Computed values

Task: estimate the DFT (LDA) result for ordered Ta0.5Nb0.5Co3 (P4/mmm).
Answer: cell volume (8 atoms) 89.85 Å³

Task: estimate the SevenNet-l3i5 (machine-learned potential) result for rhodium cobalt germanide (Rh2CoGe) (I4/mmm).
Answer: cell volume (8 atoms) 108.2 Å³ and volume per atom 13.53 Å³

Task: estimate the PET-MAD-S 1.6 (machine-learned potential) result for Sc2Ag2CrW3O16 (P-4m2).
Answer: cell volume 322.0 Å³ and number of atoms in the cell 24

Task: estimate the r²SCAN+rVV10 result for LiCuGaAlS4 (I-4).
Answer: cell volume (16 atoms) 301.3 Å³

Q: What does r²SCAN+U give for Fe2VSbO6 (P1)?
A: The cell volume is 111.5 Å³ and the number of formula units Z is 1.

Task: estimate the WC result for the Ca-Zn-Bi compound CaZn2Bi2 (P-3m1).
Answer: cell volume (5 atoms) 133.7 Å³ and volume per atom 26.74 Å³

Q: What does r²SCAN+U+rVV10 give for yttrium cobalt tin oxide (Y2CoSnO6) (R-3m)?
A: The cell volume (hexagonal axes) is 408.0 Å³ and the number of formula units Z is 3.

Q: What does r²SCAN+U give for calcium iron fluoride (CaFeF6) (C2)?
A: The cell volume is 220.2 Å³ and the number of formula units Z is 2.

Task: estimate the DFT-r2SCAN result for lanthanum lutetium scandium oxide (La2LuScO6) (R3).
Answer: cell volume (hexagonal axes, 30 atoms) 447.6 Å³

Q: What does DFT (LDA) give for PbGe3Se2Te2 (Cm)?
A: The cell volume (Z = 2) is 404.2 Å³ and the volume per atom is 25.26 Å³.

Q: What does DFT-HSE06 give for the Sr-Ca-Mg-Sn compound Sr2CaMgSn2 (Pmc2_1)?
A: The cell volume is 388.8 Å³ and the number of atoms in the cell is 12.

Task: estimate the revTPSS result for the W-Al compound WAl4 (Cm).
Answer: cell volume (30 atoms) 473.1 Å³

Task: estimate the DFT (LDA) result for the Pt-Cu-Ga compound Pt2CuGa (P4/mmm).
Answer: cell volume 54.02 Å³, number of formula units Z 1 and volume per atom 13.51 Å³

Q: What does SevenNet-0 (machine-learned potential) give for ordered Hf0.5Zr0.5Zn (Cmm2)?
A: The cell volume (8 atoms) is 150.1 Å³.

Q: What does DFT-r2SCAN give for the Ti-Co-Zn compound Ti2Co3Zn (P4/mmm)?
A: The cell volume (6 atoms) is 76.26 Å³ and the volume per atom is 12.71 Å³.

Q: What does DFT-PBEsol give for β-Po?
A: The cell volume (hexagonal axes, 3 atoms) is 107.0 Å³.